Calculated properties

1. Pb2FeVO6 (space group P4mm): r²SCAN+U conventional cell volume (10 atoms) 132.2 Å³, volume per atom 13.22 Å³
2. Sr2PbTeSe2 (space group I4/mmm): r²SCAN+rVV10 cell volume V (12 atoms) 383.6 Å³
3. D022 tantalum trialuminide: LDA cell volume V (8 atoms) 121.9 Å³, volume per atom 15.24 Å³
4. Ba2Hg4Si3GeO14 (space group Pm): PBEsol unit cell volume 363.5 Å³, number of formula units Z 1
5. La5Y3Te8 (space group R-3m): r²SCAN+rVV10 volume of the conventional unit cell (hexagonal axes, Z = 3) 1531 Å³, volume per atom 31.89 Å³
6. K5Au3Hf4O12 (space group C2/m): r2SCAN unit cell volume 737.3 Å³, number of atoms in the cell 48, volume per atom 15.36 Å³
7. PtCu2 (space group C2/m): PBE unit cell volume 159.7 Å³, number of formula units Z 4, volume per atom 13.30 Å³
8. PdAu3In2 (space group C2/m): PET-OMat-S (machine-learned potential) unit cell volume 462.3 Å³, number of formula units Z 4
9. NaAgLi2ZrO4 (space group Cm): r2SCAN volume of the unit cell 220.0 Å³, number of atoms in the cell 18
10. TiTaCr (space group Imma): PBEsol unit cell volume 178.7 Å³, number of atoms in the cell 12, volume per atom 14.89 Å³
11. TaNb2Pd (space group P4mm): r2SCAN unit cell volume (4 atoms) 68.96 Å³
12. Cs3PoF (space group Pm-3m): HSE06 cell volume (5 atoms) 208.6 Å³, volume per atom 41.72 Å³
13. infinite-layer CaCuO2: PBEsol volume of the unit cell (Z = 1) 45.89 Å³, volume per atom 11.47 Å³
14. rubidium aluminate (space group I-42d): HSEsol unit-cell volume 241.6 Å³, number of atoms in the cell 16
15. PdPt6 (space group R-3m): r2SCAN unit cell volume (hexagonal axes, Z = 3) 324.1 Å³
16. body-centered cubic molybdenum: PBE unit cell volume 31.51 Å³, number of atoms in the cell 2
17. SrCaLa2Pt (space group P4/mmm): r2SCAN volume of the unit cell (Z = 1) 196.6 Å³, volume per atom 39.32 Å³
18. CuTi2MoO6 (space group P-1): r²SCAN+U unit-cell volume (Z = 4) 481.6 Å³
19. copper diphosphide (space group P2_1/c): r²SCAN0 unit cell volume (12 atoms) 192.6 Å³, volume per atom 16.05 Å³
20. In2Ga3P4Sb (space group R3m): PET-MAD-S 1.6 (machine-learned potential) unit cell volume (hexagonal axes) 722.8 Å³, number of formula units Z 3
21. C8H6AgNO2 (space group P21/c): r²SCAN+rVV10 volume of the conventional unit cell 697.0 Å³, number of formula units Z 4
22. Co2ZnSn (space group I4/mmm): r2SCAN unit cell volume 105.7 Å³, number of formula units Z 2
23. Eu3Nd4Hg3 (space group P6_3mc): PBE+U volume of the conventional unit cell 687.6 Å³, number of formula units Z 2
24. rubidium ferrite (space group Pnma): PBE cell volume V 282.9 Å³, number of atoms in the cell 16
25. caesium hexafluorobromate (space group R-3): PET-OMat-S (machine-learned potential) cell volume (hexagonal axes) 469.7 Å³, number of formula units Z 3
26. TaNbSe5 (space group Amm2): SevenNet-l3i5 (machine-learned potential) volume of the unit cell (Z = 2) 410.6 Å³
27. Cs3CrO4F (space group I4/mcm): r2SCAN cell volume (Z = 4) 789.5 Å³
28. Mo2Zr2C3N (space group R-3m): PET-MAD-S 1.6 (machine-learned potential) volume of the conventional unit cell (hexagonal axes, Z = 3) 277.7 Å³, volume per atom 11.57 Å³
29. ZnPbSn2P3Sb (space group P1): HSE06 unit cell volume 219.6 Å³, number of atoms in the cell 8
30. SrRh2Ga2 (space group P4/nmm): r2SCAN volume of the unit cell (Z = 2) 189.9 Å³
31. NbTi3Ge4Si4 (space group C2): PBEsol unit cell volume (Z = 2) 354.2 Å³, volume per atom 14.76 Å³
32. SbSeCl (space group Pnma): r²SCAN+rVV10 volume of the conventional unit cell (Z = 4) 314.6 Å³